Calculated properties

When orthorhombic La3SbAs2 [No. 71] is calculated with r2SCAN+rVV10 (remark: metallic, and in good metals electrons carry most of the heat), the bulk/shear modulus ratio is 1.64, the speed of sound (longitudinal) is 4.42 km/s, the sound velocity v_T (shear mode) is 2.56 km/s, the mean acoustic wave velocity is 2.85 km/s, the θ_Debye is 269 K and the κ_L,min is 0.54 W/m·K.